manganese cadmium telluride (MnCdTe2) (#160)
functional: DFT-PBEsol
remark: not the ground state
unit cell volume (hexagonal axes, 12 atoms): 387.1 Å³